Computed values

- cubic SrTl(111) grown on hexagonal La(0001): r2SCAN+rVV10 ideal work of separation (W_sep) 1.61 J/m², shortest interfacial contact distance 3.13 Å, contact potential difference V_CPD 0.17 eV
- Fm-3m BaO(100) on P63/mmc BaAgP(10-10): r2SCAN+rVV10 ideal work of separation (W_sep) 0.585 J/m², shortest interfacial contact distance 2.27 Å, potential step due to the interface dipole -1.54 eV
- delafossite PtCoO2(0001) grown on hexagonal BN(0001): r2SCAN+rVV10 (remark: this method failed a lab check: work of separation) ideal work of separation (W_sep) 1.26 J/m²
- rhombohedral SrCN2(01-12) grown on mullite-type Bi2Al4O9(010): r2SCAN+rVV10 ideal work of separation (W_sep) 0.41 J/m², shortest interfacial contact distance 2.59 Å, potential step due to the interface dipole 0.11 eV
- SiO2(101) [P41212] grown on hexagonal CdSe(10-10), coincidence cell 2: r2SCAN+rVV10 ideal work of separation (W_sep) 1.03 J/m², shortest interfacial contact distance 1.83 Å, potential step due to the interface dipole 1.28 eV
- tetragonal BaTiO3(110) grown on tetragonal CuInS2(101), coincidence cell 2: r2SCAN+rVV10 ideal work of separation (W_sep) 0.880 J/m², shortest interfacial contact distance 2.08 Å, potential step due to the interface dipole -1.32 eV
- P-6m2 InSe(0001) on F-43m CdS(111)B, fit 2: r2SCAN+rVV10 ideal work of separation (W_sep) 0.411 J/m², shortest interfacial contact distance 2.63 Å, potential step due to the interface dipole -0.256 eV
- cubic CdTe(111)B grown on trigonal TiS2(0001): r2SCAN+rVV10 ideal work of separation (W_sep) 0.35 J/m², shortest interfacial contact distance 2.61 Å, potential step due to the interface dipole -0.67 eV
- bcc V(110) grown on rhombohedral ZnGeO3(0001): r2SCAN+rVV10 (remark: this method failed a lab check: work of separation) ideal work of separation (W_sep) 1.75 J/m²
- I41/amd LuVO4(100) on Fm-3m GeTe(111): r2SCAN+rVV10 ideal work of separation (W_sep) 0.31 J/m², shortest interfacial contact distance 2.04 Å, potential step due to the interface dipole -0.08 eV
- Bi(0001) on CaF2(111) (fluorite structure): r2SCAN+rVV10 (remark: this method failed a lab check: a work of adhesion's change between two substrates) separation work 0.20 J/m², min(W_sep, 2γ_metal) 0.20 J/m², equilibrium wetting angle θeq 110 °
- Rh(001) on C(110) (diamond structure): r2SCAN+rVV10 (remark: this method failed its lab check) separation work 5.22 J/m², min(W_sep, 2γ_metal) 5.22 J/m², equilibrium wetting angle θeq 46 °; vs experiment: Rh on C (graphite): work of adhesion = 3.185 J/m² (2273 K, liquid metal, carbon-free melt, non-equilibrium contact)
- tetragonal BaTe3(001) grown on orthorhombic InGaN2(100) [wurtzite (11-20)]: r2SCAN+rVV10 ideal work of separation (W_sep) 0.90 J/m², shortest interfacial contact distance 2.12 Å, potential step due to the interface dipole 0.81 eV
- cubic CaS(100) grown on cubic GaAs(100): r2SCAN+rVV10 ideal work of separation (W_sep) 0.772 J/m², shortest interfacial contact distance 2.51 Å, potential step due to the interface dipole -1.38 eV
- corundum-type Al2O3(01−12) with a Sn(100) overlayer: r2SCAN+rVV10 (remark: this method failed a lab check: a work of adhesion's change between two substrates) separation work 0.560 J/m², min(W_sep, 2γ_metal) 0.555 J/m², equilibrium wetting angle θeq 93.7 °; vs experiment: Sn on Al2O3: work of adhesion = 0.204 J/m² (liquid metal, at metal's melting point)
- orthorhombic HfSi(001) grown on triclinic CaGe2O5(100): r2SCAN+rVV10 (remark: this method failed a lab check: work of separation) ideal work of separation (W_sep) 2.54 J/m²
- hexagonal Zr3Al3C5(0001) grown on bcc W(111): r2SCAN+rVV10 ideal work of separation (W_sep) 3.37 J/m², shortest interfacial contact distance 2.15 Å, contact potential difference V_CPD -1.48 eV
- pyrite-type CuS2(100) grown on hexagonal Mg(0001): r2SCAN+rVV10 ideal work of separation (W_sep) 1.71 J/m², shortest interfacial contact distance 2.32 Å, contact potential difference V_CPD 1.40 eV
- TaN(10-10) [P-6m2] grown on orthorhombic OsP2(101): r2SCAN+rVV10 (remark: this method failed a lab check: work of separation) ideal work of separation (W_sep) 2.59 J/m²
- orthorhombic K2PtS2(001) grown on cubic SnTe(100): r2SCAN+rVV10 ideal work of separation (W_sep) 0.385 J/m², shortest interfacial contact distance 3.44 Å, potential step due to the interface dipole -1.67 eV
- LaScO3(100) with a CuAu(101) overlayer: r2SCAN+rVV10 (remark: this method failed a lab check: a work of adhesion's change between two substrates) separation work 1.06 J/m², min(W_sep, 2γ_metal) 1.06 J/m², equilibrium wetting angle θeq 104 °
- Fm-3m Pt(100) on Fd-3m PrPt2(100), fit 2: r2SCAN+rVV10 ideal work of separation (W_sep) 4.14 J/m², shortest interfacial contact distance 2.77 Å, contact potential difference V_CPD 1.62 eV
- scheelite CaWO4(001) grown on rock-salt KF(100): r2SCAN+rVV10 ideal work of separation (W_sep) 0.610 J/m², shortest interfacial contact distance 2.31 Å, potential step due to the interface dipole 2.08 eV
- Im-3m Li(110) on P213 PtAl(110), fit 4: r2SCAN+rVV10 ideal work of separation (W_sep) 2.65 J/m², shortest interfacial contact distance 2.48 Å, contact potential difference V_CPD -1.54 eV
- hexagonal TaB2(10-12) grown on orthorhombic TiSi(110): r2SCAN+rVV10 ideal work of separation (W_sep) 3.09 J/m², shortest interfacial contact distance 2.29 Å, contact potential difference V_CPD 0.0962 eV
- Fm-3m Th(100) on Pbam Bi2Al4O9(001): r2SCAN+rVV10 (remark: this method failed a lab check: work of separation) ideal work of separation (W_sep) 3.67 J/m²
- P3121 GaAsO4(01-12) on P2/c ScTaO4(110), fit 2: r2SCAN+rVV10 ideal work of separation (W_sep) 1.12 J/m², shortest interfacial contact distance 1.80 Å
- Fm-3m HoTe(100) on Fm-3m SrS(100): r2SCAN+rVV10 (remark: this method failed a lab check: work of separation) ideal work of separation (W_sep) 0.805 J/m²
- trigonal HfSe2(0001) grown on monoclinic PbTi3O7(001): r2SCAN+rVV10 ideal work of separation (W_sep) 0.41 J/m², shortest interfacial contact distance 2.95 Å, potential step due to the interface dipole -0.82 eV
- C15 MgCu2(100) grown on MoSi2-type TaNi2(001): r2SCAN+rVV10 ideal work of separation (W_sep) 3.34 J/m², shortest interfacial contact distance 2.24 Å, contact potential difference V_CPD -0.909 eV
- cubic HfN(100) grown on cubic ZrRu(100), coincidence cell 3: r2SCAN+rVV10 ideal work of separation (W_sep) 3.47 J/m², shortest interfacial contact distance 2.17 Å, contact potential difference V_CPD -1.82 eV
- tetragonal AgInS2(103) grown on β-NaN3(01-12): r2SCAN+rVV10 ideal work of separation (W_sep) 0.43 J/m², shortest interfacial contact distance 2.29 Å, potential step due to the interface dipole 2.11 eV